Simulation summary

r²SCAN run on CoSe2, (100) film, about 9 Å thick finished: vacuum work function = 5.25 eV